compound & symmetry & method & unit-cell volume [Å³] & number of atoms in the cell & volume per atom [Å³] \\
\hline
Cs$_2$SeBr$_6$ (cesium hexabromoselenate) & Fm$\bar{3}$m & DFT (r2SCAN) & 1288 & 36 & 35.79 \\